First-principles data

| compound | space group | theory | remark | total spin moment [μB per formula unit] |
|---|---|---|---|---|
| Au7AgCoSn3 | Imm2, no. 44 | optPBE-vdW | doubtful; another spin order may be lower | 1.05 |